Calculated properties

Compound & Symmetry & Functional & Remark & Calculated band-gap energy [eV] \\
\hline
RbH2I & Pmmn & HSE06 hybrid DFT & - & 5.26 \\
rubidium silver telluride (RbAgTe) & P-6m2 & HSE06 hybrid DFT & - & 1.18 \\
Pr2W2O9 & P21/c & r2SCAN meta-GGA & 4f levels left out & 3.72 \\
Tl2UBr8 & C2/m & HSE06 hybrid DFT & - & 0.00 \\
bismuth gold selenide (Bi2AuSe2) & P2_1/m & r2SCAN+rVV10 & - & 0.00 \\
ordered Cd0.5Zn0.5S & P3m1 & HSE06 hybrid DFT & - & 2.49 \\
cobalt iron silicide (CoFe2Si) & Fm-3m & OFR2 & - & 0.00 \\
yttrium manganese sulfide (Y6MnS8) & Fm-3m & HSE06 hybrid DFT & - & 0.00 \\